Calculated properties

crystal	space group	system	functional	κ_L ∥ a (within one 100 nm grain) [W/m·K]	b-axis κ_ph within one 100 nm crystallite [W/m·K]	κ_L along c in a single 100 nm grain [W/m·K]
monoclinic Se2S	No. 5	at 600 K	r2SCAN+rVV10	0.42	0.35	1.7
tetragonal ZnNdAsO	No. 129	at 600 K	r2SCAN	3.2	3.2	0.93
NiP2O6	C2/c	at 600 K	r2SCAN+U	1.4	1.6	1.4
tetragonal Cd4TeSe2S	No. 121	at 300 K	r2SCAN+rVV10	1.9	1.9	1.8